Computed values

crystal & theory & remark & result \\
\hline
tetragonal magnesium fluoride (100) on rhombohedral RbErS$_{2}$(10$\bar{1}$4) & r²SCAN+rVV10 & - & interfacial work of separation 0.658 J m⁻²; shortest interatomic distance across the interface 2.27 Å; interface dipole Δ 1.57 eV \\
CaF2-type nickel disilicide (111) on hexagonal boron nitride (0001) & r²SCAN+rVV10 & this method failed a lab check: work of separation & interfacial work of separation 0.35 J m⁻² \\
Pnma Li3PO4(101) on F-43m GaN(111)A & r²SCAN+rVV10 & - & interfacial work of separation 1.75 J m⁻²; shortest interatomic distance across the interface 1.84 Å; interface dipole Δ -0.430 eV \\
rhombohedral cadmium cyanamide (01$\bar{1}$2) on tetragonal praseodymium oxychloride (001) & r²SCAN+rVV10 & - & interfacial work of separation 0.30 J m⁻²; shortest interatomic distance across the interface 2.94 Å; interface dipole Δ 0.09 eV \\